orthorhombic MgPb2S3 (Immm, No. 71) by DFT (PBEsol) → electron effective mass 0.24 mₑ
K2PdF3Br (Amm2) by hybrid DFT (HSE06) → electron effective mass 1.26 mₑ
triclinic ZnIn2VO6 (P1, No. 1) by r2SCAN+U → electron effective mass 2.90 mₑ
orthorhombic Na2FeC5N6H4O3 (Pnnm, No. 58), -3% biaxial strain in the (001) plane by DFT-LDA → electron effective mass 8.54 mₑ
antifluorite Mg2C by DFT (r2SCAN) → electron effective mass 0.28 mₑ
NaMnICl2 (P21/m) by r2SCAN+U+rVV10 → electron effective mass 20.00 mₑ
monoclinic Rb6AlSb3 (P21/m, No. 11) by r2SCAN+rVV10 → electron effective mass 0.25 mₑ
monoclinic AlGaTe2 (Cm, No. 8) by rVV10 (remark: doubtful: it relaxed to a cell whose proportions differ from the given one's by over 8%) → electron effective mass 0.25 mₑ